Simulation summary

PBE predicts that Hf2InC MAX phase (space group P63/mmc) has a cell volume (Z = 2) of 142.4 Å³.
r²SCAN gives NaNCO (space group R3m) a unit cell volume (hexagonal axes) of 165.5 Å³ and a number of atoms in the cell of 12.
PBEsol predicts that ScY2BN4 (space group Pmmm) has a volume of the unit cell of 95.90 Å³, a number of atoms in the cell of 8 and a volume per atom of 11.99 Å³.
PET-MAD-S 1.6 (machine-learned potential) predicts that B5AlP4As2 (space group P3m1) has a unit cell volume of 163.0 Å³, a number of formula units Z of 1 and a volume per atom of 13.58 Å³.
r2SCAN+rVV10 gives KInGe4Se8S2 (space group I-4) a unit cell volume of 1118 Å³ and a number of atoms in the cell of 32.
PBEsol predicts that LiMgInO3 (lithium magnesium indium oxide) (space group Imm2) has a cell volume (12 atoms) of 122.5 Å³.
PET-OMAD-S (machine-learned potential) predicts that Ti3HfSi2Ge2 (space group Pm) has a unit cell volume of 125.1 Å³, a number of atoms in the cell of 8 and a volume per atom of 15.64 Å³.
MS2 predicts that lutetium nickel borocarbide (space group I4/mmm) has a cell volume V of 123.4 Å³ and a number of atoms in the cell of 12.
r2SCAN+rVV10 gives Mo2RhCo (space group P4/mmm) a conventional cell volume (4 atoms) of 53.95 Å³.
PET-OMat-S (machine-learned potential) gives intermetallic Sc3Au2Sn3 (space group P-62m) a unit cell volume of 173.8 Å³, a number of atoms in the cell of 8 and a volume per atom of 21.72 Å³.
HSE06 predicts that SnTi4PN2 (space group P-6m2) has a unit cell volume of 104.2 Å³, a number of formula units Z of 1 and a volume per atom of 13.02 Å³.
r2SCAN+rVV10 gives C21H14N2O3 (space group P21) a volume of the conventional unit cell (80 atoms) of 780.0 Å³.